Computed values

Fe₂Co₄GaSi (space group P4/mmm)
functional: r²SCAN
cell volume V: 89.28 Å³
number of formula units Z: 1